First-principles data

Zn2Pt8Fe (#12) | DFT-r2SCAN | magnetization M 0.40 μ_B/atom
TiVWCo9 (R3m) | DFT-r2SCAN | magnetization M 0.48 μ_B/atom
SrNi2Fe2O7 (I4/mmm) | r²SCAN+U | magnetization M 0.00 μ_B/atom
AgCeGe (#186) | DFT-PBEsol | magnetization M 0.32 μ_B/atom
IrRhTaTi (#119) | DFT-r2SCAN | magnetization M 0.00 μ_B/atom
Al2Mn3TiGe2 (#115) | DFT-r2SCAN | magnetization M 0.00 μ_B/atom
VTi2In2S6 (#162) | DFT-r2SCAN | magnetization M 0.00 μ_B/atom
MnV5Nb2SiB4 (#103) | DFT-r2SCAN (remark: the magnetic order is undecided) | magnetization M 0.04 μ_B/atom
FeSr3N3 (#63) | DFT-r2SCAN | magnetization M 0.00 μ_B/atom
Ni2CoTi (#123) | DFT-r2SCAN | magnetization M 0.21 μ_B/atom
InCuHf (#63) | DFT-r2SCAN | magnetization M 0.00 μ_B/atom
V3W (Cmcm) | DFT-r2SCAN | magnetization M 0.00 μ_B/atom
Al5ZnCo6 (#65) | DFT-r2SCAN | magnetization M 0.00 μ_B/atom
Pt2NiCr (#123) | DFT-r2SCAN | magnetization M 0.97 μ_B/atom
CsCoF4 (P-1) | r²SCAN+U | magnetization M 0.00 μ_B/atom
C14H20MnN2O10 (#2) | mTASK | magnetization M 0.11 μ_B/atom